Computed values

- WTaCuAl5 [P4/mmm]: EAM (force field) cell volume 128.6 Å³, number of formula units Z 1, volume per atom 16.08 Å³
- CaB2C2 [I4/mcm]: DFT (r2SCAN) cell volume (20 atoms) 210.8 Å³
- calcium rhodium silicide (Ca2RhSi) [Amm2, no. 38]: DFT (r2SCAN) cell volume (8 atoms) 193.3 Å³, volume per atom 24.16 Å³
- NaCa3AlAs2Se2 [C2/c, no. 15]: r²SCAN+rVV10 cell volume (72 atoms) 1750 Å³
- Mo2CSi [Pmn21, no. 31]: HSEsol+SOC cell volume (8 atoms) 99.41 Å³, volume per atom 12.43 Å³
- potassium scandium titanium oxide (KScTi2O6) [P4/mmm, no. 123]: PET-OMat-S (machine-learned potential) cell volume (Z = 1) 115.7 Å³
- Ga2SSe2 [Immm, no. 71]: WC cell volume (Z = 2) 205.4 Å³
- Sc2SeS2 [C2/m, no. 12]: r²SCAN+rVV10 cell volume 438.8 Å³, number of atoms in the cell 20